First-principles data

bismuth oxyselenide (Bi₂O₂Se) [I4/mmm, no. 139] (+0.75% biaxial strain in the (001) plane) was studied in PBE+D4, where its computed band-gap energy equals 0.40 eV.
Within a learned potential, on a structure that the potential relaxed and DFT didn't, NaCuNb₂O₆ [R3, no. 146] is found to have a V_MLIP (MLIP-relaxed geometry, not DFT-relaxed) of 11.39 A^3/atom, a formation energy from a machine-learning potential on its own relaxed structure without DFT relaxation of -2.403 eV/atom and a MLIP energy above competing phases (MLIP-relaxed structure, no DFT relaxation) of 51 meV/atom.
Within r²SCAN+D4, rhombohedral GST124 is found to have a calculated density of 6.29 g/cm3 and a formation energy with respect to competing phases of 12 meV/atom. Measurements on it find a density of 6.467 g/cm³ (stable, layered, calculated from lattice parameters).
La₃Mg₄Ag₂ [P6̄, no. 174] was studied in DFT-PBE, where its calculated density equals 4.90 g/cm3, its energy of cohesion equals 2.83 eV/atom and its N(EF) equals 1.22 per eV per atom.